Li6NO5I (F-43m, cubic) by r2SCAN+D3(BJ)-ATM (remark: without LO-TO splitting) → highest optical phonon frequency at Γ 929 cm^-1
HfSnO4 (I-4m2, tetragonal), under biaxial strain of +0.8% in the (110) plane by r²SCAN (remark: without LO-TO splitting) → highest optical phonon frequency at Γ 729 cm^-1
BiScS2 (C2/c, monoclinic) by r2SCAN+rVV10 (remark: has imaginary modes; without LO-TO splitting) → highest optical phonon frequency at Γ 363 cm^-1
NbVRuC (P-6m2, hexagonal) by PET-OMAD-S (machine-learned potential) (remark: without LO-TO splitting) → highest optical phonon frequency at Γ 672 cm^-1
K3O4F (I4/mmm, tetragonal) by GGA-PBEsol (remark: without LO-TO splitting) → highest optical phonon frequency at Γ 1206 cm^-1
Mg4Si3GeN8 (P1), +2.4% uniaxial strain along [010] by r²SCAN (remark: without LO-TO splitting) → highest optical phonon frequency at Γ 934 cm^-1
MgPd2Zn (P4/mmm, tetragonal) by SevenNet-0 (machine-learned potential) (remark: doubtful: it relaxed to a cell whose proportions differ from the given one's by over 8%; without LO-TO splitting) → highest optical phonon frequency at Γ 243 cm^-1
BaSn2Te3 (C2/c, monoclinic) by PET-OMat-S (machine-learned potential) (remark: without LO-TO splitting) → highest optical phonon frequency at Γ 140 cm^-1
TaIrCu2 (I4/mmm, tetragonal) by GGA-PBEsol (remark: without LO-TO splitting) → highest optical phonon frequency at Γ 235 cm^-1
Cu2SnBr6 (R-3, rhombohedral), under an applied pressure of 2 GPa by vdW-DF2 (remark: without LO-TO splitting) → highest optical phonon frequency at Γ 191 cm^-1
HfAuAl (F-43m) by PET-OMAD-S (machine-learned potential) (remark: without LO-TO splitting) → highest optical phonon frequency at Γ 262 cm^-1
Pt5NiGe3 (Amm2) by SevenNet-l3i5 (machine-learned potential) (remark: without LO-TO splitting) → highest optical phonon frequency at Γ 262 cm^-1